Simulation summary

r²SCAN run on ZnCrTeO6 (space group P-31c) (remark: without LO-TO splitting) finished: highest phonon wavenumber at q = 0 (without LO–TO splitting) = 730 cm⁻¹